Computed values

- orthorhombic CrTaW2 [Imm2]: r2SCAN lowest optical phonon at the zone centre (negative if imaginary) 153.4 cm⁻¹
- tetragonal CZTS [I-42m], V(Zn): r2SCAN with HSE06 band edges (remark: further charges may be stable) transition level above valence band (-1/-2) 0.26 eV, transition level below conduction band (-1/-2) 0.90 eV